Simulation summary

PET-OMat-S (machine-learned potential) predicts that SnSiC<sub>2</sub> (space group P3m1) has a unit cell volume of 160.6 Å³ and a number of formula units Z of 3.
GFN1-xTB (tight binding) gives ZrS<sub>2</sub> (space group Fm-3m) a volume of the unit cell of 244.7 Å³ and a number of formula units Z of 4.
r²SCAN gives Li<sub>2</sub>BaAl<sub>2</sub>O<sub>2</sub>N<sub>2</sub> (space group P4<sub>2</sub>/m) a unit cell volume (18 atoms) of 213.5 Å³ and a volume per atom of 11.86 Å³.
r²SCAN gives MgRuZn<sub>2</sub> (space group P4/mmm) a unit-cell volume of 57.32 Å³ and a number of atoms in the cell of 4.